Calculated properties

## Tl2(IO3)3 [P-1]
r²SCAN shifted to the HSE06 gap results
refractive index at long wavelengths: 2.09
electronic permittivity: 4.38
refractive index at 589 nm: 2.18
birefringence at long wavelengths: 0.142
birefringence at 589 nm: 0.167
Abbe number: 17

## Cd<sub>2</sub>PtO<sub>4</sub> [Pbam]
r²SCAN shifted to the HSE06 gap results
refractive index at long wavelengths: 2.37
electronic permittivity: 5.62
refractive index at 589 nm: 2.49
birefringence at long wavelengths: 0.108
birefringence at 589 nm: 0.120
onset of direct absorption at 1 per μm: 3.29 eV

## Ag<sub>3</sub>(PO<sub>4</sub>)<sub>2</sub> [P1]
r²SCAN shifted to the HSE06 gap results
refractive index at long wavelengths: 2.71
electronic permittivity: 7.33
refractive index at 589 nm: 2.60
birefringence at long wavelengths: 0.508
birefringence at 589 nm: 0.576
onset of direct absorption at 1 per μm: 1.58 eV

## Na<sub>3</sub>YI<sub>6</sub> [C2]
r²SCAN shifted to the HSE06 gap + SOC results
refractive index at long wavelengths: 1.92
electronic permittivity: 3.68
refractive index at 589 nm: 1.98
birefringence at long wavelengths: 0.006
birefringence at 589 nm: 0.008
Abbe number: 20

## MnMoO<sub>3</sub>(SeO<sub>3</sub>)·H<sub>2</sub>O [P-1]
r²SCAN+U shifted to the HSE06 gap results
refractive index at long wavelengths: 2.02
electronic permittivity: 4.10
refractive index at 589 nm: 2.11
birefringence at long wavelengths: 0.213
birefringence at 589 nm: 0.235
Abbe number: 15

## ZnSe [P42/mnm]
r²SCAN shifted to the HSE06 gap results
refractive index at long wavelengths: 2.40
electronic permittivity: 5.78
refractive index at 589 nm: 2.56
birefringence at long wavelengths: 0.008
birefringence at 589 nm: 0.003
onset of direct absorption at 1 per μm: 2.59 eV
measured: ZnSe (F-43m): refractive index 2.43 (IR window material); ZnSe (phase not stated): electronic permittivity 5.9 (optical dielectric constant)

## C<sub>11</sub>H<sub>12</sub>O<sub>6</sub> [P-1]
r²SCAN+rVV10 shifted to the HSE06 gap results
refractive index at long wavelengths: 1.73
electronic permittivity: 3.00
refractive index at 589 nm: 1.78
birefringence at long wavelengths: 0.338
birefringence at 589 nm: 0.406
Abbe number: 19

## KIrCl<sub>2</sub>F<sub>4</sub> [P4<sub>2</sub>/mcm]
r²SCAN shifted to the HSE06 gap results
refractive index at long wavelengths: 1.84
electronic permittivity: 3.38
refractive index at 589 nm: 2.11
birefringence at long wavelengths: 0.269
birefringence at 589 nm: 0.588
onset of direct absorption at 1 per μm: 2.29 eV

## CsNa3P4O12·4H2O [Imm2]
r²SCAN shifted to the HSE06 gap results
refractive index at long wavelengths: 1.50
electronic permittivity: 2.24
refractive index at 589 nm: 1.51
birefringence at long wavelengths: 0.022
birefringence at 589 nm: 0.022
Abbe number: 80

## KGaF4 [Cmcm]
r²SCAN shifted to the HSE06 gap results
refractive index at long wavelengths: 1.41
electronic permittivity: 1.97
refractive index at 589 nm: 1.41
birefringence at long wavelengths: 0.008
birefringence at 589 nm: 0.008
Abbe number: 100

## Bi<sub>11</sub>O<sub>16</sub>(PO<sub>4</sub>) [P1]
r²SCAN shifted to the HSE06 gap results
refractive index at long wavelengths: 2.22
electronic permittivity: 4.91
refractive index at 589 nm: 2.36
birefringence at long wavelengths: 0.061
birefringence at 589 nm: 0.124
onset of direct absorption at 1 per μm: 2.34 eV

## LiP [P2<sub>1</sub>/c]
r²SCAN shifted to the HSE06 gap results
refractive index at long wavelengths: 3.00
electronic permittivity: 9.02
refractive index at 589 nm: 3.61
birefringence at long wavelengths: 0.163
birefringence at 589 nm: 0.466
onset of direct absorption at 1 per μm: 1.89 eV

## PbLa<sub>2</sub>I<sub>2</sub> [P-3m1]
r²SCAN+rVV10 shifted to the HSE06 gap results
refractive index at long wavelengths: 3.50
electronic permittivity: 12.3
refractive index at 589 nm: 2.49
birefringence at long wavelengths: 0.782
birefringence at 589 nm: 1.154
onset of direct absorption at 1 per μm: 0.70 eV

## Zn3(AsO4)2 [P21/c]
r²SCAN shifted to the HSE06 gap results
refractive index at long wavelengths: 1.74
electronic permittivity: 3.02
refractive index at 589 nm: 1.76
birefringence at long wavelengths: 0.039
birefringence at 589 nm: 0.041
Abbe number: 45

## Rb2GdTbTe4 [P-3m1]
r²SCAN+rVV10 shifted to the HSE06 gap results
refractive index at long wavelengths: 2.49
electronic permittivity: 6.19
refractive index at 589 nm: 2.82
birefringence at long wavelengths: 0.148
birefringence at 589 nm: 0.301
onset of direct absorption at 1 per μm: 2.50 eV

## TlVSbI<sub>6</sub> [P312]
r²SCAN+U+rVV10 shifted to the HSE06 gap results
refractive index at long wavelengths: 2.44
electronic permittivity: 5.93
refractive index at 589 nm: 2.71
birefringence at long wavelengths: 0.051
birefringence at 589 nm: 0.073
onset of direct absorption at 1 per μm: 2.56 eV